Calculated properties

We ran LDA on Sn2SSe3 in P3m1 and found that its conventional cell volume is 143.0 Å³ and its number of formula units Z is 1. When ZnSiO3 (zinc metasilicate) in C2/m is calculated with MACE-MPA-0 (machine-learned potential), the unit cell volume (20 atoms) is 197.8 Å³ and the volume per atom is 9.890 Å³.